Computed values

We ran r2SCAN + spin-orbit coupling on RaTcH<sub>9</sub> [P6<sub>3</sub>/mmc, hexagonal] and found that its spin splitting ΔE<sub>VB</sub> is 0.00 meV, its spin-splitting parameter α of the valence band is 0.00 eV Å, its SOC-induced conduction-band spin splitting is 0.00 meV and its conduction-band spin-splitting coefficient α is 0.00 eV Å.